DFT results

We ran PBEsol+DMFT at 600 K with a fixed double counting on IrCoMnZr (space group F-43m) (double counting: fixed, kelvin: 600) and found that its relative DMFT spectral weight of the magnetic ions at the poorer gap edge (taken as 0 for no gap or a gap set by a wide band) is 0.0 %. When FeNbSe2 (space group P3m1) (double counting: fixed, kelvin: 600) is calculated with PBEsol+DMFT at 600 K with a fixed double counting, the relative DMFT spectral weight of the magnetic ions at the poorer gap edge (taken as 0 for no gap or a gap set by a wide band) is 0.0 %. When O'3-NaNiO2 (space group C2/m) (u: 12.0, double counting: following, kelvin: 600) is calculated with PBEsol+DMFT at 600 K with U = 12 eV, the relative DMFT spectral weight of the magnetic ions at the poorer gap edge (taken as 0 for no gap or a gap set by a wide band) is 0.0 %. We ran PBEsol+DMFT at 600 K with a fixed double counting on Ni3O4 (space group Fd-3m) (double counting: fixed, kelvin: 600) and found that its relative DMFT spectral weight of the magnetic ions at the poorer gap edge (taken as 0 for no gap or a gap set by a wide band) is 0.0 %.